First-principles data

Compound, Theory, Remark, Result
cubic CdSe(110)/cubic BeS(110) stack, r2SCAN+rVV10, -, interface separation energy 0.263 J/m2; d_min (film–substrate) 2.28 angstrom; interface dipole Δ -0.306 eV
triclinic Te₃SeO₈(001)/cubic ErAuSn(110) stack, r2SCAN+rVV10, -, interface separation energy 1.05 J/m2; d_min (film–substrate) 2.08 angstrom; interface dipole Δ 0.559 eV
Fm-3m TaC(100) on Fm-3m GeTe(100), r2SCAN+rVV10, this method failed a lab check: work of separation, interface separation energy 0.81 J/m2
"tetragonal Ti₅Te₄(110)/fcc Cu(110) stack, fit 4", r2SCAN+rVV10, -, interface separation energy 1.53 J/m2; d_min (film–substrate) 2.42 angstrom; work function difference (Ti₅Te₄ minus Cu) -0.757 eV
hexagonal Zr(101̄0)/cubic ScN(100) stack, r2SCAN+rVV10, this method failed a lab check: work of separation, interface separation energy 2.23 J/m2
tetragonal SrHCl(001)/zinc-blende AlSb(100) stack, r2SCAN+rVV10, -, interface separation energy 0.17 J/m2; d_min (film–substrate) 3.57 angstrom; interface dipole Δ -0.28 eV
"Fm-3m Pd(110) on Im-3m Mo(110), fit 3", r2SCAN+rVV10, -, interface separation energy 4.50 J/m2; d_min (film–substrate) 2.44 angstrom; work function difference (Pd minus Mo) 0.234 eV
hexagonal TaB₂(101̄1)/orthorhombic Ba₅Sb₄(201) stack, r2SCAN+rVV10, this method failed a lab check: work of separation, interface separation energy 1.34 J/m2
"tetragonal TaO₂(101)/corundum-type Mg₄Nb₂O₉(0001) stack, fit 2", r2SCAN+rVV10, this method failed a lab check: work of separation, interface separation energy 1.24 J/m2
R-3 ZnTiO3(0001) on Fm-3m Mg2Si(111), r2SCAN+rVV10, -, interface separation energy 1.61 J/m2; d_min (film–substrate) 1.97 angstrom; interface dipole Δ 0.309 eV
fcc Au(111)/cubic YN(100) stack, r2SCAN+rVV10, this method failed a lab check: work of separation, interface separation energy 1.41 J/m2
cubic MgAl₂O₄(110)/orthorhombic Sb₂Se₃(100) stack, r2SCAN+rVV10, -, interface separation energy 0.596 J/m2; d_min (film–substrate) 2.20 angstrom; interface dipole Δ 0.566 eV
Sb(0001)/N-terminated ε-TaN-structured TaN(112̄1), r2SCAN+rVV10, -, work of interfacial separation per unit area 0.770 J/m2; work of adhesion W_ad (at most 2γ_metal) 0.601 J/m2; Young's contact angle 0 deg; separation between the metal and substrate slabs 1.74 angstrom
"Fd-3m ZnGa2O4(110) on Fm-3m Rb2Se(110), fit 2", r2SCAN+rVV10, -, interface separation energy 1.06 J/m2; d_min (film–substrate) 2.39 angstrom; interface dipole Δ 1.75 eV
marcasite-type CuSe₂(010)/tetragonal Hf₃Te₂(001) stack, r2SCAN+rVV10, -, interface separation energy 0.394 J/m2; d_min (film–substrate) 3.58 angstrom; work function difference (CuSe₂ minus Hf₃Te₂) 1.07 eV
monoclinic SrNb₂O₆(010)/monoclinic Cu₂SiSe₃(010) stack, r2SCAN+rVV10, -, interface separation energy 0.69 J/m2; d_min (film–substrate) 1.67 angstrom; interface dipole Δ -0.97 eV
cubic TaIr₃(100)/TiO₂(112) (I4₁/amd) stack, r2SCAN+rVV10, this method failed a lab check: work of separation, interface separation energy 2.73 J/m2
Pd(111)/quartz-structured SiO₂(0001), r2SCAN+rVV10, this method failed a lab check: a work of adhesion's change between two substrates, work of interfacial separation per unit area 0.41 J/m2; work of adhesion W_ad (at most 2γ_metal) 0.41 J/m2; Young's contact angle 141 deg
P63/mmc Cr2AlC(0001) on P2/c Lu2WO6(001), r2SCAN+rVV10, this method failed a lab check: work of separation, interface separation energy 2.78 J/m2
Pm-3m BaZrO3(100) on Fm-3m PbS(100), r2SCAN+rVV10, -, interface separation energy 1.30 J/m2; d_min (film–substrate) 2.68 angstrom; interface dipole Δ -0.285 eV
orthorhombic BaI₂(100)/cubic NaF(100) stack, r2SCAN+rVV10, -, interface separation energy 0.135 J/m2; d_min (film–substrate) 3.19 angstrom; interface dipole Δ 0.410 eV
P4/nmm AgLaOS(001) on C2/m Sc2Si2O7(110), r2SCAN+rVV10, -, interface separation energy 0.684 J/m2; d_min (film–substrate) 2.19 angstrom; interface dipole Δ -0.416 eV
rhombohedral MoS₂(0001)/rhombohedral ScCl₃(0001) stack, r2SCAN+rVV10, -, interface separation energy 0.225 J/m2; d_min (film–substrate) 3.45 angstrom; interface dipole Δ 0.0776 eV
cubic SrO(100)/cubic KMgF₃(100) stack, r2SCAN+rVV10, -, interface separation energy 0.620 J/m2; d_min (film–substrate) 2.20 angstrom; interface dipole Δ -1.15 eV
TiAl(101)/SrF₂(111), r2SCAN+rVV10, this method failed a lab check: a work of adhesion's change between two substrates, work of interfacial separation per unit area 0.680 J/m2; work of adhesion W_ad (at most 2γ_metal) 0.684 J/m2; Young's contact angle 132 deg
orthorhombic V₂MoO₈(010)/cubic CsPbCl₃(110) stack, r2SCAN+rVV10, -, interface separation energy 0.30 J/m2; d_min (film–substrate) 2.46 angstrom
cubic ZnSe(111)A/orthorhombic Ag₂BaSnS₄(010) stack, r2SCAN+rVV10, -, interface separation energy 0.819 J/m2; d_min (film–substrate) 2.31 angstrom; interface dipole Δ 0.0789 eV
P6/mmm NdGa2(0001) on Pca21 ZrO2(100), r2SCAN+rVV10, this method failed a lab check: work of separation, interface separation energy 1.96 J/m2
"orthorhombic Sr₂PdO₃(001)/tetragonal Th₂N₂Te(101) stack, fit 2", r2SCAN+rVV10, -, interface separation energy 1.08 J/m2; d_min (film–substrate) 2.38 angstrom; interface dipole Δ -0.806 eV
rocksaline MgMoN₂(0001)/tetragonal Ba₂TiSi₂O₈(100) stack, r2SCAN+rVV10, -, interface separation energy 1.23 J/m2; d_min (film–substrate) 1.87 angstrom; interface dipole Δ -0.08 eV
hexagonal Be(0001)/rock-salt CdO(100) stack, r2SCAN+rVV10, this method failed a lab check: work of separation, interface separation energy 1.73 J/m2
cubic InP(110)/orthorhombic BaTiO₃(010) stack, r2SCAN+rVV10, -, interface separation energy 1.12 J/m2; d_min (film–substrate) 2.22 angstrom; interface dipole Δ 1.56 eV